Calculated properties

ZnSnO3 (space group R32) by r2SCAN → cell volume V (hexagonal axes) 341.1 Å³, number of atoms in the cell 30
Y3ThN4 (space group Pm-3m) by PET-MAD-S 1.6 (machine-learned potential) → conventional cell volume 123.3 Å³, number of formula units Z 1
K4Si23 (space group Pm-3n, No. 223) by revTPSS → conventional cell volume (54 atoms) 1081 Å³
Cu2KO4 (space group C2/m, No. 12) by r²SCAN+rVV10 → unit cell volume (Z = 2) 204.1 Å³
Mg2SiSe4 (space group Fd-3m) by OFR2 → cell volume V (Z = 8) 1217 Å³
NbCuS2 (space group P63mc, No. 186) by r2SCAN → unit cell volume 130.9 Å³, number of atoms in the cell 8
LuAlB4 (space group Cmmm) by PBE → unit cell volume (Z = 4) 235.9 Å³, volume per atom 9.830 Å³
TiNb2Mg (space group P4/mmm, No. 123) by r2SCAN → conventional cell volume (4 atoms) 73.60 Å³
AgRuTaO5 (space group Imma) by r2SCAN → unit cell volume (32 atoms) 386.2 Å³
LuAsO4 (lutetium arsenate) (space group P21/c, No. 14) by r2SCAN → unit-cell volume 258.4 Å³, number of atoms in the cell 24
Ti2ZnSn (space group P4/mmm) by PBEsol → conventional cell volume 66.48 Å³, number of atoms in the cell 4, volume per atom 16.62 Å³
WHf2O7 (space group P21, No. 4) by r²SCAN+rVV10 → volume of the conventional unit cell 239.8 Å³, number of formula units Z 2
HfZr2N3 (space group I4/mmm) by MACE-MPA-0 (machine-learned potential) → cell volume (Z = 2) 144.7 Å³
zinc blende aluminum antimonide by PBEsol → unit cell volume 232.9 Å³, number of atoms in the cell 8, volume per atom 29.11 Å³
WRu4Al3 (space group Pmmm) by LDA → unit cell volume 107.2 Å³, number of formula units Z 1
RbPbCl3 (rubidium lead trichloride) (space group R-3, No. 148) by PBEsol → volume of the conventional unit cell (hexagonal axes, 30 atoms) 1063 Å³, volume per atom 35.42 Å³
Zn2SnPb3Te6 (space group P3m1, No. 156) by PBEsol → conventional cell volume (Z = 1) 350.2 Å³
RbNaAg2Se2 (space group P-3m1) by HSE06 → volume of the conventional unit cell 156.2 Å³, number of formula units Z 1
WZrSe4 (space group P2/m, No. 10) by LDA → unit-cell volume (6 atoms) 124.2 Å³, volume per atom 20.70 Å³
IrSrGe3 (space group I4mm, No. 107) by SevenNet-0 (machine-learned potential) → cell volume 209.8 Å³, number of atoms in the cell 10
Ti2WGe3 (space group Amm2, No. 38) by PET-OMat-S (machine-learned potential) → volume of the unit cell 191.0 Å³, number of atoms in the cell 12
LiSeO4 (space group P-1, No. 2) by MACE-MPA-0+D3(BJ) (machine-learned potential) → cell volume (12 atoms) 152.4 Å³
cubic aluminum arsenide by PBE → volume of the conventional unit cell (Z = 4) 190.3 Å³
Zr2CO (space group R-3m, No. 166) by AM05 → unit cell volume (hexagonal axes, 12 atoms) 148.0 Å³
Ga2CuLiS4 (space group I-42m, No. 121) by PET-OMat-S (machine-learned potential) → unit cell volume 312.4 Å³, number of atoms in the cell 16, volume per atom 19.53 Å³
In7GaP8 (space group F-43m) by r²SCAN+rVV10 → unit-cell volume 1586 Å³, number of atoms in the cell 64
RhRuCaAs2 (space group I-4m2, No. 119) by PBEsol → cell volume V (Z = 2) 176.3 Å³
IrSbS (space group Pmn21, No. 31) by PET-MAD-S 1.6+D3(BJ) (machine-learned potential) → unit-cell volume (Z = 2) 115.2 Å³, volume per atom 19.20 Å³
GaSc4YN6 (space group Cm, No. 8) by SevenNet-0+D3(BJ) (machine-learned potential) → conventional cell volume 277.6 Å³, number of atoms in the cell 24, volume per atom 11.57 Å³
Cu2AgAu (space group P4/mmm, No. 123) by EAM (force field) → volume of the conventional unit cell 58.34 Å³, number of atoms in the cell 4
MgMnVO4 (space group Cmcm) by PBE+U → unit cell volume 338.0 Å³, number of atoms in the cell 28
InCu6Ni (space group P-6m2, No. 187) by r2SCAN → conventional cell volume 100.1 Å³, number of formula units Z 1, volume per atom 12.52 Å³